DFT results

Task: estimate the r²SCAN result for Cu2MgO4 [I41/amd].
Answer: shortest Cu–O distance 1.82 angstrom and shortest Mg–O distance 1.98 angstrom

Q: What does r²SCAN give for Tl4PbCdO8 [R3m]?
A: The shortest Pb–O distance is 2.22 angstrom, the shortest Cd–O distance is 2.25 angstrom and the shortest Tl–O distance is 2.27 angstrom.

Q: What does r²SCAN give for TmCu2Ge2 [I4/mmm]?
A: The shortest Cu–Ge distance is 2.41 angstrom and the shortest Tm–Ge distance is 3.07 angstrom.

Q: What does r²SCAN give for Ba2Mg4InSi3 [P-4m2]?
A: The shortest Mg–Si distance is 2.67 angstrom, the shortest Mg–In distance is 2.85 angstrom and the shortest Ba–Si distance is 3.55 angstrom.